Simulation summary

r2SCAN run on tetragonal Sn2ZnRhSr (P4/nmm, no. 129) finished: bulk modulus = 72 GPa
r²SCAN+rVV10 run on orthorhombic BaCsPS4 (Pnma, no. 62) finished: bulk modulus = 26 GPa
r2SCAN run on monoclinic Ga2Sr3N4 (C2/c, no. 15) finished: bulk modulus = 98 GPa
r²SCAN+rVV10 run on tetragonal Bi4InBa2 (I4/mmm, no. 139) finished: bulk modulus = 38 GPa
r²SCAN+rVV10 run on PtGeTe (P213) finished: bulk modulus = 127 GPa
r2SCAN run on orthorhombic Al6In2AgZn (Amm2, no. 38) finished: bulk modulus = 66 GPa
PBEsol run on tetragonal MgNaBN2 (I-4m2, no. 119) finished: bulk modulus = 71 GPa
r²SCAN+rVV10 run on tetragonal Mg3Sc2 (I4/mmm, no. 139) finished: bulk modulus = 49 GPa
PBEsol run on hexagonal Cd3Ru2Y (P6/mmm, no. 191) finished: bulk modulus = 120 GPa
PBEsol run on orthorhombic SnZrO4 (Cmmm, no. 65) finished: bulk modulus = 199 GPa
r²SCAN+U+rVV10 run on A-site-ordered perovskite Fe4Cu3NdO12 finished: bulk modulus = 213 GPa
r2SCAN run on FeRh4CuGa2 (P4/mmm) finished: bulk modulus = 217 GPa
rev-vdW-DF2 run on rhombohedral CoCO3 (cobaltous carbonate) (R-3c, no. 167) finished: bulk modulus = 127 GPa; vs observed: bulk modulus 125 GPa
r2SCAN run on ZnAl2S4 (R32) finished: bulk modulus = 32 GPa
SevenNet-0 (machine-learned potential) run on monoclinic Sn2Sc2O7 (C2/m, no. 12) finished: bulk modulus = 111 GPa
r2SCAN run on rhombohedral Co7Mn2Mg3 (R-3m, no. 166) finished: bulk modulus = 119 GPa
PBE0 run on alpha-CsCl (Pm-3m) finished: bulk modulus = 16 GPa; vs observed: bulk modulus 18.2 GPa (CsCl type)
r2SCAN run on Y2Co2Pd (I4/mmm) finished: bulk modulus = 94 GPa
r2SCAN run on tetragonal Ir3RuLa2Ge4 (P-4m2, no. 115) finished: bulk modulus = 158 GPa
r2SCAN run on Rh4Zn3Al (P4/mmm) finished: bulk modulus = 202 GPa
r2SCAN run on tetragonal IrRu2Nb (P4/mmm, no. 123) finished: bulk modulus = 306 GPa
r2SCAN run on orthorhombic In5Au2Sr (Immm, no. 71) finished: bulk modulus = 59 GPa
r2SCAN run on C15 Co2Hf finished: bulk modulus = 184 GPa; vs observed: bulk modulus 167 GPa
r2SCAN run on tetragonal GaCu12Si3 (P4/mmm, no. 123) finished: bulk modulus = 160 GPa